[r²SCAN+rVV10 with HSE06 band edges] I4/mmm Tb₂O₂Te (101)/P3₁21 BaZnO₂ (101̄0) heterointerface (remark: 4f levels left out): valence offset (film less substrate) = 2.51 eV, conduction offset (film less substrate) = 0.299 eV
[r²SCAN+rVV10 with HSE06 band edges] R3̄ ZnGeO₃ (0001)/R3̄m SnSb₂Te₄ (0001) heterointerface: valence offset (film less substrate) = -2.34 eV, conduction offset (film less substrate) = 1.91 eV
[r²SCAN+rVV10 with HSE06 band edges] Pmc2₁ AlGaN₂ (010) [wurtzite (10-10)]/Pmn2₁ Cu₂CdSiS₄ (110) heterointerface: valence offset (film less substrate) = -1.48 eV, conduction offset (film less substrate) = 0.551 eV
[r²SCAN+rVV10 with HSE06 band edges] Fd3̄m ZnGa₂O₄ (100)/Fm3̄m PbSe (100) heterointerface: valence offset (film less substrate) = -3.36 eV
[r²SCAN+rVV10 with HSE06 band edges] Pbcn Rh₂S₃ (100)/P4/nmm ThOTe (001) heterointerface: valence offset (film less substrate) = 0.22 eV, conduction offset (film less substrate) = 0.82 eV
[r²SCAN+rVV10] I4̄2d AgGaTe₂ (103)/I4̄2d AgAlTe₂ (103) heterointerface, fit 3 (remark: not checked against measurements): valence offset (film less substrate) = 0.27 eV, conduction offset (film less substrate) = -0.69 eV
[r²SCAN+rVV10 with HSE06 band edges] Pnma SrHfO₃ (001)/Pnma LaInO₃ (100) heterointerface: valence offset (film less substrate) = -0.326 eV, conduction offset (film less substrate) = 1.07 eV
[r²SCAN+rVV10 with HSE06 band edges] R3̄m MgCN₂ (011̄2)/P3̄m1 La₂O₂Se (011̄1) heterointerface: valence offset (film less substrate) = -0.95 eV, conduction offset (film less substrate) = 0.81 eV
[r²SCAN+rVV10 with HSE06 band edges] P6₃/mmc MoTe₂ (0001)/F4̄3m BeS (111)B heterointerface: valence offset (film less substrate) = 0.826 eV, conduction offset (film less substrate) = -2.04 eV
[r²SCAN+rVV10 with HSE06 band edges] I4₁/amd HfSiO₄ (101)/P6₃/mmc BN (0001) heterointerface: valence offset (film less substrate) = 0.0629 eV, conduction offset (film less substrate) = 1.84 eV
[r²SCAN+rVV10 with HSE06 band edges] Amm2 La₄O₄Se₃ (010)/Pnnm In₄Te₃ (010) heterointerface: valence offset (film less substrate) = -1.34 eV, conduction offset (film less substrate) = 0.42 eV
[r²SCAN+rVV10 with HSE06 band edges] Pmn2₁ Cu₂MgSiS₄ (010)/I4̄2d AgGaTe₂ (103) heterointerface: valence offset (film less substrate) = -0.72 eV, conduction offset (film less substrate) = 1.33 eV
[r²SCAN+rVV10 with HSE06 band edges] Pnnm RuP₂ (010)/R3̄m Ba₃P₂O₈ (011̄5) heterointerface: valence offset (film less substrate) = 3.58 eV, conduction offset (film less substrate) = -2.43 eV
[r²SCAN+rVV10 with HSE06 band edges] P3̄m1 MgCl₂ (0001)/P3̄m1 Mg₃Nb₆O₁₁ (0001) heterointerface, fit 2: valence offset (film less substrate) = -6.50 eV, conduction offset (film less substrate) = -0.677 eV
[r²SCAN+rVV10 with HSE06 band edges] P63mc AlN(10-10) on Pmn21 Cu2ZnSiS4(110): valence offset (film less substrate) = -1.82 eV, conduction offset (film less substrate) = 1.13 eV
[r²SCAN+rVV10 with HSE06 band edges] Pnma PbCl₂ (100)/P4mm BaTiO₃ (100) heterointerface: valence offset (film less substrate) = -0.107 eV, conduction offset (film less substrate) = 0.867 eV